Computed values

1. KTaO2S [P4/mmm]: DFT (PBE) cell volume (Z = 1) 80.81 Å³
2. Al1 N4 Sc2 Y1 [I4/mmm]: DFT (PBEsol) cell volume 182.8 Å³, number of atoms in the cell 16
3. Al1 F1 O1 [Pmn2₁]: DFT (r2SCAN) cell volume 56.04 Å³, number of atoms in the cell 6
4. La1 Ni1 Pt4 [P6/mmm]: DFT (r2SCAN) cell volume (12 atoms) 213.0 Å³
5. BaCu4As2 [Cmmm]: r2SCAN+SOC cell volume 258.3 Å³, number of atoms in the cell 14
6. Y2LuAuZn2 [P-3m1]: PET-OMat-S (machine-learned potential) cell volume (6 atoms) 135.1 Å³
7. KLi2In3As4 [I-4m2]: DFT (r2SCAN) cell volume 510.0 Å³, number of formula units Z 2
8. Hf1 Se1 Sn1 [P4/nmm]: DFT (PBEsol) cell volume 126.1 Å³, number of atoms in the cell 6, volume per atom 21.02 Å³
9. Mo1 S1 Te1 [P6₃mc]: DFT (LDA) cell volume (6 atoms) 122.0 Å³
10. Au1 Pd3 Sn6 [R3̄m]: r2SCAN+rVV10 cell volume (hexagonal axes) 656.5 Å³, number of atoms in the cell 30
11. C1 Co2 Mn1 Sc1 [P4/mmm]: DFT (PBEsol) cell volume (Z = 1) 54.54 Å³
12. Au2 Pd1 Sn4 [R3̄m]: DFT (PBEsol) cell volume (hexagonal axes, Z = 3) 474.3 Å³